With r²SCAN, we obtain for AsLaTi [P4/nmm, tetragonal] an unscreened Drude plasma frequency ħω_p of 2.10 eV, a minimum unscreened ħω_p over polarizations of 1.60 eV, an energy of the lowest plasmon mode of 14.62 eV, an αs (opaque sample) of 52 %, a T_lum (film thickness 10 nm) of 36 % and a width of the photon-energy range with hyperbolic dispersion of 0.00 eV.

With r²SCAN, we obtain for HfCu6Zn6 [Immm] an unscreened Drude plasma frequency ħω_p of 4.70 eV, a minimum unscreened ħω_p over polarizations of 4.38 eV, an energy of the lowest plasmon mode of 13.69 eV, a −Re(ε)/Im(ε) at a wavelength of 633 nm of 1.0, an αs (opaque sample) of 27 % and a T_lum (film thickness 10 nm) of 31 %.

With r²SCAN, we obtain for PtCu2 [C2/m] an unscreened Drude plasma frequency ħω_p of 5.99 eV, a minimum unscreened ħω_p over polarizations of 5.81 eV, a −Re(ε)/Im(ε) at a wavelength of 633 nm of 0.43, an αs (opaque sample) of 33 %, a T_lum (film thickness 10 nm) of 23 % and a width of the photon-energy range with hyperbolic dispersion of 0.00 eV.

Calculations on CaLa3N [Pm-3m, cubic] with r2SCAN+rVV10 yield an unscreened Drude plasma frequency ħω_p of 4.16 eV, an energy of the lowest plasmon mode of 10.33 eV, a −Re(ε)/Im(ε) at a wavelength of 633 nm of 0.67, an αs (opaque sample) of 41 %, a T_lum (film thickness 10 nm) of 38 % and an average interband ε₂ between 800 and 2500 nm of 19.